r²SCANh run on orthorhombic K4NaTa5O15 (space group Pmm2, No. 25) finished: magnetic moment = 0.00 μB per atom
r²SCAN with spin–orbit coupling run on Sr2Nb2O7 (space group Cmcm), electrons finished: Seebeck coefficient at 900 K (doping 1e+18 per cm³) = -641 μV/K, Seebeck coefficient at 900 K (doping 1e+19 per cm³) = -444 μV/K, Seebeck coefficient at 900 K (doping 1e+20 per cm³) = -254 μV/K, Seebeck coefficient at 900 K (doping 1e+21 per cm³) = -118 μV/K
optB88-vdW run on orthorhombic PbHg4SeTe4 (space group Imm2, No. 44) finished: hole mass (harmonic mean over directions) = 2.079 m_e
DFT-r2SCAN run on La4Co2Rh (space group I-42d) finished: electrons per atom (filled shells, La 5d) = 2.3, band centre from the Fermi level (filled shells, La 5d) = -1.79 eV, electrons per atom (filled shells, La 4f) = 0.2, band centre from the Fermi level (filled shells, La 4f) = -1.27 eV, electrons per atom (filled shells, Co 3d) = 8.0, band centre from the Fermi level (filled shells, Co 3d) = -1.10 eV
r²SCAN with HSE06 band edges run on orthorhombic CuBSe2 (space group Pna21, No. 33), bromine replacing selenium, Wyckoff position 4a at (0.06, 0.6, 0.66), chemical potentials most favourable to the defect finished: formation energy with Fermi level at valence band top (charge +1) = 1.34 eV, formation energy with Fermi level at valence band top (charge 0) = 2.70 eV, formation energy with Fermi level at valence band top (charge -1) = 4.57 eV
DFT-r2SCAN run on orthorhombic CdGeAsP (space group I212121, No. 24) finished: shear modulus = 34.7 GPa, Young's modulus = 88.8 GPa, Poisson ratio = 0.28, density = 5.07 g/cm³, hydrostatic bulk modulus = 67.2 GPa, universal anisotropy index = 0.67
DFT-r2SCAN run on trigonal Zn3AlCrN4 (space group P3m1, No. 156) finished: density = 5.71 g/cm³, energy above competing phases = 125 meV/atom, cohesive energy = 3.87 eV/atom
HSE06+D3 run on orpiment (As2S3) finished: calculated least direct gap = 2.76 eV; vs measured: As2S3 (phase not stated): smallest direct gap = 2.9 eV (single crystal, optical absorption and reflectivity)
r²SCAN+rVV10 run on K3Np2PuS6 (space group C2/m) finished: effective density of valence states at 300 K = 1.6e+20 per cm³, distance to the next valence band of its spin = 0.02 eV, distance to the valence top of the other spin = 2.12 eV
DFT-r2SCAN run on hexagonal Zr4In3 (space group P6/mmm, No. 191) finished: shear modulus = 75.7 GPa, Young's modulus = 183 GPa, Poisson ratio = 0.21, density = 7.59 g/cm³, hydrostatic bulk modulus = 105 GPa, universal anisotropy index = 0.02
DFT-r2SCAN run on hexagonal YNi6Si4 (space group P-6m2, No. 187) finished: mean Bader charge (Y) = 1.71 e, mean Bader charge (Ni) = -0.39 e, mean Bader charge (Si) = 0.16 e
DFT-r2SCAN run on hexagonal YVB4 (space group P6/mmm, No. 191) finished: absorption of a small sphere in water (400 to 700 nm) = 15 μm²/μm³, absorption of a small sphere in water (700 to 1350 nm) = 4.7 μm²/μm³
DFT-r2SCAN run on AcReO4F2 (space group P1) finished: calculated least direct gap = 4.73 eV, calculated band gap with spin-orbit coupling = 4.49 eV
DFT-r2SCAN run on V2Ir5Pd (space group Amm2) finished: interband ε2 (0.5 eV) = 91, interband ε2 (0.75 eV) = 58, interband ε2 (1 eV) = 47, interband ε2 (1.25 eV) = 47, interband ε2 (1.5 eV) = 53, interband ε2 (2 eV) = 54
r²SCAN+rVV10 shifted to the HSE06 gap run on monoclinic C7H5CaNO5 (space group P21/c, No. 14) finished: onset of direct absorption at 1 per μm = 5.15 eV, calculated onset above band gap = 0.02 eV, onset of direct absorption at 10 per μm = 5.24 eV, direct absorption at 589 nm = 0.00 per μm, efficiency of an ideal solar cell 0.5 μm thick by direct absorption = 0.0 %
r²SCAN+U run on MnScO3 (space group P63cm), at 600 K finished: cubic forces at classical thermal displacements percent of harmonic = 22, four phonon percent of heat carrying phonons scattering = 7, tunnelling percent of conductivity = 22